Computed values

Q: What does r²SCAN give for AgCu2TaTe2S2 [P2]?
A: The conventional cell volume is 204.4 Å³, the number of formula units Z is 1 and the volume per atom is 25.55 Å³.

Q: What does r²SCAN give for CmPO$_4$ [No. 14]?
A: The conventional cell volume (24 atoms) is 292.3 Å³.